1. BaSrAlTaO6 (F-43m): HSE06 net magnetic moment per formula unit 0.00 μB
2. Tc2Li4ON4 (Pmma): HSE06 total spin moment 0.00 μB per formula unit
3. MoHf3Se6 (R-3): r2SCAN (remark: another spin order may be lower) total spin moment 1.61 μB per formula unit
4. LiFeHfSnO6 (R3): HSE06 (remark: not the ground state) magnetic moment per formula unit 5.0 μB
5. Nb2MgN4 (Cm): r2SCAN net moment 0.00 μB/formula unit
6. K2TiSi3O9 (P63/m): HSE06 total magnetic moment 0.00 μB/formula unit
7. RuScSb (I4/mmm): PBEsol net moment 0.00 μB per formula unit
8. FeCsO2 (Fd-3m): r²SCAN+U magnetic moment 0.00 μB/formula unit
9. Ga7La8SbO24 (P-1): HSE06 net magnetic moment per formula unit 0.00 μB
10. AuRb3 (Cmcm): r²SCAN+rVV10 net moment 0.00 μB per formula unit
11. KTeF5 (Pbcm): r²SCAN+rVV10 net magnetic moment 0.00 μB/formula unit
12. O3-VNaO2: r²SCAN+U (remark: the magnetic order is undecided) magnetic moment 0.00 μB per formula unit
13. RbTaS3 (Cmc21): r2SCAN magnetic moment 0.00 μB/formula unit
14. KNaMn2O4 (Pmmn): r²SCAN+U+rVV10 magnetic moment 0.00 μB/formula unit
15. AlFeBi2O6 (C2/m): PBE (remark: doubtful; other calculations of this phase find no net moment) net moment 2.46 μB per formula unit
16. AuNiSe2 (R-3m): r2SCAN net moment per formula unit 0.00 μB
17. GaSiO3 (I41/a): r2SCAN net magnetic moment 0.00 μB/formula unit
18. UMnLi2Cl8 (P2/m): r²SCAN+U+rVV10 magnetic moment 0.00 μB/formula unit
19. NbLi7N4 (I-42m): r2SCAN net moment per formula unit 0.00 μB
20. Al3ZnPd4 (Im-3m): r2SCAN magnetic moment per formula unit 0.00 μB
21. Rh2KB2H (P4/mmm): r2SCAN net magnetic moment 0.00 μB/formula unit
22. MnFe4 (I4/mmm): PBEsol (remark: doubtful; another spin order may be lower) magnetic moment per formula unit 6.77 μB
23. WCsCl4 (Cmcm): r²SCAN+U+rVV10 net magnetic moment 0.00 μB/formula unit
24. Co3CrTe4 (P-43m): PBEsol (remark: another spin order may be lower) net moment 1.09 μB per formula unit